{"compound": "K₂O", "space_group": "R3̄m", "method": "DFT-PBEsol", "remark": "without LO-TO splitting", "top zone-centre optical mode [cm⁻¹]": 291}
{"compound": "film of CaZnF₄ (001) on Zr₃GeO₈ (001)", "method": "r²SCAN+rVV10", "work of separation [J/m²]": 2.12, "minimum interfacial distance [Å]": 2.06, "potential step due to the interface dipole [eV]": 0.16}
{"compound": "GaNi₄Zn₅", "space_group": "C2/m", "method": "DFT-r2SCAN", "number of electrons in occupied 3d states per Ni atom": 9.0, "nickel 3d band centre (filled states only, Fermi level at zero) [eV]": -1.89, "number of electrons in occupied 3d states per Zn atom": 10, "zinc 3d band centre (filled states only, Fermi level at zero) [eV]": -7.38, "number of electrons in occupied 4s states per Ga atom": 1.4, "gallium 4s band centre (filled states only, Fermi level at zero) [eV]": -7.23}
{"compound": "Al₂Ca₂InS₈V", "space_group": "P4̄2m", "method": "DFT-PBEsol", "magnetization M [μB/atom]": 0.1}
{"compound": "Br₈PbTcTl₂", "space_group": "P2/m", "method": "r²SCAN+rVV10", "energy above hull (E_hull) [meV per atom]": 107, "cohesion energy [eV per atom]": 2.96, "mass density [g cm⁻³]": 5.45, "formation energy E_f calculated with spin–orbit coupling (SOC) [eV per atom]": -0.716}
{"compound": "211 MAX phase AlCV₂", "system": "[112̄0] axis strained uniaxially by -3%", "method": "DFT-PBEsol", "atomic volume [Å³ per atom]": 11}
{"compound": "O₆SrTa₂", "space_group": "C2/m", "method": "PBE0", "calculated VBM–CBM gap [eV]": 6.5, "observed": "O6SrTa2 (orthorhombic, Pnma): band gap = 4.4 eV"}
{"compound": "EuAgP", "space_group": "P63/mmc", "method": "DFT-r2SCAN", "volume scaling exponent of the magnetic moment": 0.02, "bulk modulus B [GPa]": 61.7}
{"compound": "Bi₁₂O₂₀Ru", "space_group": "R3", "system": "gap: HSE06, wavelength: 589, thickness: 500", "method": "DFT-r2SCAN", "calculated Kane parameter Ep for the transition across the lowest direct bandgap [eV]": 0.11}
{"compound": "Ag₂S₂ScSe₄Sr₂Y", "space_group": "C2/m", "method": "DFT-r2SCAN", "mass density [g cm⁻³]": 5.243, "⟨dNN⟩ [Å]": 2.668, "unit-cell parameter a [Å]": 13.56, "unit cell dimension b [Å]": 4.110, "unit-cell parameter c [Å]": 10.28, "lattice parameter β (conventional cell) [°]": 90.45}
{"compound": "GeTi", "space_group": "P2₁3", "method": "DFT-r2SCAN", "average energy of a set of vacancies [eV]": 1.23}
{"compound": "cubic Sc2O3", "space_group": "Ia-3", "system": "interstitial Na", "method": "DD-RSH-CAM", "remark": "further charges may be stable", "ε(+/0) − Ev [eV]": 6.11, "Ec − ε(+/0) [eV]": 1.17}
{"compound": "Au₅Pd₆Sn", "space_group": "Immm", "method": "DFT-r2SCAN", "spectral reflectance R(λ) at 450 nm [%]": 53, "spectral reflectance R(λ) at 550 nm [%]": 60, "spectral reflectance R(λ) at 633 nm [%]": 63, "spectral reflectance R(λ) at 650 nm [%]": 64}
{"compound": "Fe2Se3", "space_group": "R-3c", "method": "DFT-HSE06", "formation energy from the elements [eV per atom]": 0.0}
{"compound": "Cu₄Sb₂Sr", "space_group": "R3̄m", "system": "fixed SrCu₄As₂ cell", "method": "r²SCAN+SOC", "electronic density of states near the Fermi level (within about 0.2 eV) [states/eV per atom]": 0.276}
{"compound": "O₄OsTl", "space_group": "I4₁/a", "method": "DFT-r2SCAN", "mean atoms-in-molecules (AIM) charge on Tl [e]": 0.90, "mean atoms-in-molecules (AIM) charge on Os [e]": 2.60, "mean atoms-in-molecules (AIM) charge on O [e]": -0.87}
{"compound": "C₈H₁₈Br₄Si₂", "space_group": "P1̄", "method": "r²SCAN+rVV10", "mean atoms-in-molecules (AIM) basin volume for Si [Å^3]": 9.5, "mean atoms-in-molecules (AIM) basin volume for C [Å^3]": 9.6, "mean atoms-in-molecules (AIM) basin volume for H [Å^3]": 7.2, "mean atoms-in-molecules (AIM) basin volume for Br [Å^3]": 39.6}
{"compound": "CaMg₆NiO₈", "space_group": "P4/mmm", "method": "DFT-r2SCAN", "Neel temperature [K]": 237, "mean-field estimate of the ordering temperature [K]": 474, "ΘCW [K]": -476, "magnon bandwidth [meV]": 135, "maximum magnon velocity [km s⁻¹]": 62, "spin-wave velocity along the slowest direction [km s⁻¹]": 11}
{"compound": "Y2Ga2AlBAs6", "space_group": "C2", "method": "DFT (LDA)", "remark": "doubtful", "reciprocal of the direction-averaged inverse hole effective mass [mₑ]": 1.357}
{"compound": "Cs2YCu3F12", "space_group": "C2/m", "method": "DFT-HSE06", "calculated VBM–CBM gap [eV]": 0.0}
{"compound": "EuN₅Pr₄", "space_group": "R3̄m", "method": "r²SCAN+rVV10", "remark": "4f levels left out", "calculated VBM–CBM gap [eV]": 0.0}
{"compound": "Co₂Ni₃Pt₂", "space_group": "R3m", "system": "(112̄0) slab, 6.5 Å thick", "method": "DFT-r2SCAN", "magnetization M [μB/atom]": 1.0}
{"compound": "Ba₂O₄Ta", "space_group": "I4/mmm", "method": "DFT-r2SCAN", "spectral reflectance R(λ) at 450 nm [%]": 7, "spectral reflectance R(λ) at 550 nm [%]": 4}
{"compound": "AcRbSeTe", "space_group": "R3m", "system": "fixed KAcSeTe cell", "method": "DFT-PBEsol", "remark": "without LO-TO splitting", "top zone-centre optical mode [cm⁻¹]": 134}